Compound; Symmetry; Theory; net spin moment [μB per atom]
Mg₁₄MnZn; Amm2; DFT-r2SCAN; 0.25